{"formula": "SrNiAlGe2", "sg": "I4mm", "xc": "DFT (PBEsol)", "C33 [GPa]": 139.0, "C44 [GPa]": 46.50, "Drude plasma energy ħω_p averaged over directions [eV]": 4.532, "ωp (basal plane) [eV]": 4.356, "c-axis unscreened plasma energy [eV]": 4.865, "orientationally averaged ρλ figure of merit [10⁻¹⁶ Ω m²]": 17.38}
{"formula": "AlMg2AgTe4", "sg": "I-42m", "case": "carriers: electrons", "xc": "a model fitted to full electron-phonon transport (PBEsol, on bands fitted to HSE06's)", "highest direction-averaged electron power factor (PF), modelled by a fit to full matrix elements [μW/(cm K²)]": 6.4}
{"formula": "ThCN", "sg": "C2/m", "xc": "r²SCAN + spin-orbit coupling", "Seebeck coefficient along the most conductive principal axis at 900 K without doping [uV/K]": 39, "intrinsic S at T = 900 K along the principal axis with the second-largest σ [uV/K]": 714, "Seebeck coefficient α without doping (third most conductive axis, T = 900 K) [uV/K]": -1039}
{"formula": "wurtzite AlN", "sg": "P63mc", "case": "B on Al's site next to Si on Al's site", "xc": "hybrid DFT (HSE06)", "pairing energy (energy cost of separating the pair) for p-type limit, EF = Ev [eV]": -0.38, "pairing energy (energy cost of separating the pair) for EF = Ev + Eg/2 [eV]": 0.00, "pairing energy (energy cost of separating the pair) for n-type limit, EF = Ec [eV]": 0.97, "pairing energy (energy cost of separating the pair) for neutral defects [eV]": 0.64}
{"formula": "AuNb", "sg": "P21/m", "xc": "DFT (r2SCAN)", "remark": "without LO-TO splitting", "top zone-centre optical mode [1/cm]": 236}
{"formula": "Ag5Pt5Sr2", "sg": "Pmmm", "xc": "DFT (r2SCAN)", "ρλ figure of merit along the worst transport axis [×10⁻¹⁶ Ω m²]": 20.1}
{"formula": "CmSbBr6", "sg": "C2", "xc": "r²SCAN+rVV10", "E above hull [meV atom⁻¹]": 36, "E_coh per atom [eV per atom]": 3.30, "density [g cm⁻³]": 5.05, "total moment μ_tot [μB per formula unit]": 7, "formation energy E_f calculated with spin–orbit coupling (SOC) [eV per atom]": -1.307}
{"formula": "KFeS2O8", "sg": "C2/m", "xc": "r²SCAN+U shifted to the HSE06 gap", "refractive index at 8° from [001] at a wavelength of 589 nm": 1.71, "n(589 nm) at 6° from the b axis": 1.72, "589 nm index of refraction with vibration direction approximately normal to (100)": 1.73}